Simulation summary

ZrNb₂Si₂ (P4/mbm) by DFT-r2SCAN → reflectance (450 nm) 49 %, reflectance (550 nm) 52 %, reflectance (633 nm) 53 %, reflectance (650 nm) 53 %